Computed values

Compound	Symmetry	Functional	Result
LaY₂Li₃	P4/mmm, #123	BEEF-vdW	unit cell volume 159.9 Å³; number of atoms in the cell 6; volume per atom 26.66 Å³
ZnInGaS4	I-4	BEEF-vdW	unit cell volume 327.8 Å³; number of formula units Z 2; volume per atom 23.41 Å³
GaAlIn2As4	P2/m	r2SCAN	unit-cell volume 170.3 Å³; number of atoms in the cell 8
SrCd6ZnAg3	Amm2	PBEsol	cell volume V 469.2 Å³; number of atoms in the cell 22; volume per atom 21.33 Å³
HgSbO2F	P21/m	LDA	cell volume 145.4 Å³; number of formula units Z 2; volume per atom 14.54 Å³
TaMnPt₆	P4/mmm, #123	rVV10	cell volume V (Z = 1) 128.1 Å³
Ca₆Sn₂O	Fm3̄m, #225	r2SCAN	cell volume V (Z = 4) 954.1 Å³
Sc2TiN3	Cmmm	r2SCAN-L	cell volume (24 atoms) 256.3 Å³
Ti₇Ni₃	P6₃mc, #186	SevenNet-l3i5 (machine-learned potential)	volume of the conventional unit cell 309.1 Å³; number of formula units Z 2
α-ThSi2-type strontium disilicide	-	CHGNet 0.3.0 (machine-learned potential)	volume of the unit cell 279.3 Å³; number of formula units Z 4; volume per atom 23.27 Å³
dihafnium nitride	Pnnm, #58	PBEsol	unit cell volume (6 atoms) 90.23 Å³
Pt₂AgS₃	P3̄m1, #164	HSE06	unit cell volume 228.5 Å³; number of formula units Z 2